Calculations on TlPbCuBr4 in P21/m with r2SCAN+rVV10 yield an E above hull of 33 meV atom⁻¹, an E_coh of 3.02 eV/atom, a calculated density of 6.41 g/cm3 and a spin-orbit-corrected formation energy per atom of -0.740 eV/atom.

Calculations on Eu3GdO4Cl4 in No. 25 with r2SCAN meta-GGA yield an E above hull of 1 meV atom⁻¹, an E_coh of 5.27 eV/atom and a calculated density of 6.40 g/cm3.